First-principles data

Formula, Symmetry, System, Method, Remark, Result
ZrO2, Pca21, "P on O's site, site 4a at 0.13 0.43 0.36, in the growth that favours it most", r²SCAN with HSE06 band edges, further charges may be stable, "formation energy (charge +3, Fermi level at VBM) -4.61 eV; formation energy (charge +2, Fermi level at VBM) -1.35 eV; formation energy (charge +1, Fermi level at VBM) 1.06 eV; formation energy (charge 0, Fermi level at VBM) 4.38 eV; formation energy (charge -1, Fermi level at VBM) 7.47 eV"
In4MoRh5, "P4/mmm, tetragonal", -, r²SCAN, -, "resistivity × MFP, worst axis 13.6 ×10⁻¹⁶ Ω m²"